First-principles data

formula  space group  theory  result  expt.
La5In3  I4/mcm  r²SCAN  magnetization 0.047 T; spin polarization P at the Fermi energy 26 %  -
Na2InPuF8 (sodium indium plutonium fluoride)  Pmmm  r²SCAN  magnetization 0.37 T  -
Fe4Rh intermetallic  C2/m  r²SCAN  magnetization 2.29 T; spin polarization P at the Fermi energy -38 %  Fe0.8Rh0.2 (alloy): saturation moment per atom 2.42 μB
Ti4TaMn5  P4/mmm  r²SCAN  magnetization 0.32 T; spin polarization P at the Fermi energy -69 %  -
AgMn6(P3O10)(P2O7)2  P21/m  r2SCAN+U  magnetization 0.13 T  -
ScNi2Ir  P4/mmm  r²SCAN  magnetization 0.21 T; spin polarization P at the Fermi energy -31 %  -